Simulation summary

compound, symmetry, system, method, remark, E_vac − EF [eV]
Ca₂Pd₂Bi (100), No. 127, 7.8 Å slab, v2-sregTM, -, 3.00
Pt5InP, P4/mmm, (112) surface, r²SCAN, -, 5.16
211 MAX phase Nb₂AlC (101̄1), -, terminated by a half layer of C over Al, r²SCAN, -, 4.30
BaZn₂Si₂ (100), No. 139, 6.7 Å slab, HSE06, -, 3.45
RuCoCu (101̄0), No. 164, 8.9 Å slab, r²SCAN, doubtful, 4.56
Sc3Pd2, P4/mmm, "(110) surface, 6.9 Å film", HSE06, -, 3.48
NiAsO₂ (100), No. 13, terminated by a half layer of As over O, r²SCAN, -, 3.56
MgCu2-type TbAl₂ (100), -, terminated by a half layer of Al over Tb, r²SCAN, -, 3.59
TaCo₆Ga (110), No. 225, -, r²SCAN, -, 4.48
cubic VFeSb (111), -, terminated by V over Fe, r²SCAN, -, 4.05
Pt₂Al, -, "(100)-oriented film, thickness of about 11 Å, with substitution of the outermost Pt by Au", r²SCAN, -, 4.70
HfNiCuSi2, I-4m2, "(101) surface, ending in Hf over Ni", r²SCAN, -, 3.52
LaMn₂Ge₂ (001), No. 139, -, r²SCAN, -, 2.57
ScPd (010), No. 63, 9.8 Å slab, r²SCAN, -, 3.43
MnNiAs (101), No. 62, -, r²SCAN, -, 4.08
MgNb₂O₄ (110), No. 57, terminated by Nb₂O over 3 O, r²SCAN, -, 3.69
CuMn₃(PO₄)₄ (001), No. 6, terminated by O over P and O, r²SCAN, "The work function lies outside the usual range, so it may be wrong", 9.19
UV₂Al₂₀ (111), No. 227, terminated by 3 Al over 3 Al and U, r²SCAN, -, 4.22
MnAl₃, -, "(100)-oriented film, thickness of about 9 Å, with substitution of the outermost Al by Ga", PBEsol, -, 4.12
ScPtAg (001), No. 129, 8.7 Å slab, HSE06, -, 4.57
GdCu₂Sn₂ (102), No. 129, terminated by Cu over Gd, r²SCAN, -, 4.15
Sb2SeCl, R-3m, (0001) surface, r2SCAN+rVV10, -, 4.51
La₆SiP₂Se₃ (100), No. 12, terminated by La₂PSe over La₂SiSe, r2SCAN+rVV10, -, 2.74
BaPt4Al4, I4/m, "(101) surface, 8.2 Å film", r²SCAN, -, 3.96
Ti3BO, Pnma, (120) surface, PBEsol, -, 3.57
Ca₈As₂S₅ (100), No. 139, -, r²SCAN, -, 4.75
Ta₄Ru (011̄2), No. 166, -, r²SCAN, -, 3.72
Mn5FeGe3, P63/mcm, (10-10) surface, r²SCAN, -, 4.39
NdRh₃Si₂ (110), No. 74, terminated by a half layer of Rh over Si, r²SCAN, -, 4.28
La2CoGa6, Fm-3m, "(110) surface, ending in 2 Ga over La2CoGa2", r²SCAN, -, 3.91
PbSc3N2, P63/mmc, (10-10) surface, r2SCAN+rVV10, -, 3.11
ErTiSi (101), No. 129, terminated by Ti over 2 Si, r²SCAN, -, 3.60